Computed values

## Zr₂Cu₃Be₁₄ [R-3m]
r²SCAN results
cell volume V (hexagonal axes, 57 atoms): 576.8 Å³

## Ti3W3CN5 [P3m1]
r²SCAN results
unit cell volume (Z = 1): 119.2 Å³
volume per atom: 9.932 Å³

## KMg₄Bi₃ [P4/mmm]
AM05 results
volume of the unit cell (Z = 1): 257.8 Å³

## Mg2SSe [I-42d]
PBEsol results
unit cell volume: 388.3 Å³
number of formula units Z: 4

## Mg₄Pt₂PdAu [R-3m]
EAM (force field) results
unit cell volume (hexagonal axes, Z = 3): 433.3 Å³

## PbVBO₅ [P3₁21]
r2SCAN+rVV10 results
conventional cell volume: 309.1 Å³
number of formula units Z: 3
volume per atom: 12.88 Å³

## LaScTa2O8 [C2]
MACE-MPA-0 (machine-learned potential) results
unit cell volume: 307.9 Å³
number of atoms in the cell: 24
volume per atom: 12.83 Å³

## Li4TaNb3O12 [R3]
r²SCAN results
unit-cell volume (hexagonal axes): 633.6 Å³
number of formula units Z: 3
volume per atom: 10.56 Å³

## ScVH₂ [Pmmm]
PBEsol results
volume of the conventional unit cell: 40.21 Å³
number of atoms in the cell: 4
volume per atom: 10.05 Å³

## titanium monoantimonide (TiSb) [P6/mmm]
r²SCAN results
unit cell volume (Z = 3): 130.9 Å³
volume per atom: 21.82 Å³

## Sr3Co2O4Cl2 [I4/mmm]
r2SCAN+U results
volume of the conventional unit cell (22 atoms): 360.1 Å³

## TlCuSe [P6₃/mmc]
MS2 results
volume of the unit cell: 137.2 Å³
number of atoms in the cell: 6

## WSI₄ [I4]
r2SCAN+rVV10 results
cell volume: 438.0 Å³
number of formula units Z: 2

## Lu2PCl2Br [P2/m]
PET-OMat-S+D3(BJ) (machine-learned potential) results
unit cell volume (Z = 2): 359.8 Å³

## orthorhombic KCNS
PBEsol results
unit cell volume (16 atoms): 328.0 Å³

## Ba₃ZrTi₂O₉ [P4/mmm]
MACE-MPA-0 (machine-learned potential) results
cell volume V: 208.8 Å³
number of atoms in the cell: 15
volume per atom: 13.92 Å³

## Ba2TlVO6 [Fm-3m]
HSE06 results
unit-cell volume (40 atoms): 552.0 Å³

## Li₂TaSbO₆ [R3]
PET-OMat-S (machine-learned potential) results
unit cell volume (hexagonal axes, Z = 3): 322.2 Å³

## Ge2BiGaTe5 [Cm]
r²SCAN results
volume of the conventional unit cell: 591.5 Å³
number of atoms in the cell: 18
volume per atom: 32.86 Å³

## CaCdSe₂ [R-3m]
PBEsol+D3(BJ) results
cell volume V (hexagonal axes): 274.7 Å³
number of atoms in the cell: 12

## stannous telluride (SnTe) [P3m1]
optB88-vdW results
cell volume V: 72.81 Å³
number of atoms in the cell: 2

## Ge2SSe [Pmc21]
LDA results
unit-cell volume: 164.0 Å³
number of atoms in the cell: 8
volume per atom: 20.51 Å³

## TaNi2 [I4/mmm]
PBE results
unit-cell volume (Z = 2): 79.52 Å³

## Mg₁₁Zn(NO₃)₂(OH)₁₄F₈ [P1]
r2SCAN+rVV10 results
cell volume: 545.4 Å³
number of formula units Z: 1

## Ti₃NbSe₈ [P-3m1]
rev-vdW-DF2 results
volume of the unit cell: 257.5 Å³
number of formula units Z: 1

## AuCu₃O₂ [P2]
HISS results
unit cell volume (Z = 2): 168.8 Å³

## BaSr₂Au₈Sn₃ [C2/m]
r²SCAN results
volume of the conventional unit cell (28 atoms): 671.2 Å³

## YAgZn₄ [P6/mmm]
r²SCAN results
cell volume (Z = 1): 105.3 Å³

## Rb(H2SeO3)(HSeO3) [P212121]
revPBE results
cell volume V (Z = 4): 835.7 Å³

## Ti₃MoCu₂ [P4/mmm]
PBEsol results
cell volume (Z = 1): 86.73 Å³

## Nb₅MoCo₄ [P4/mmm]
PBEsol results
unit cell volume (10 atoms): 142.5 Å³

## TlCdBrCl2 [Cmcm]
r2SCAN+rVV10 results
cell volume V: 584.2 Å³
number of atoms in the cell: 20
volume per atom: 29.21 Å³